First-principles data

crystal; symmetry; system; theory; remark; result
tetragonal Sc4As2PSe; P4/mmm, no. 123; -; PBEsol; -; "density of states within about 0.2 eV of the Fermi level 0.221 states/eV per atom; shear modulus (Hill average) 62.63 GPa; Young's modulus (Hill average) 154.6 GPa; elastic constant C11 223.7 GPa; elastic constant C12 33.80 GPa; elastic constant C13 33.70 GPa"
orthorhombic Ru3AuAl4; Pmmm, no. 47; Ge_Al center (next to 6 Al and 8 Ru), 1/16 substitution; r2SCAN-L; doubtful: it includes the strain energy of another functional's geometry; substitution energy 1.19 eV
tetragonal ScRuGa5; P4/mmm, no. 123; -; HISS; -; lowest optical phonon at the zone centre (negative if imaginary) 93.51 cm⁻¹
a-Si-La-O-N (cation ratio Si:La = 74:26, N/(N+O) = 0.17); -; -; HSE06; a learned potential made the glass; theoretical gap with tail states 4.785 eV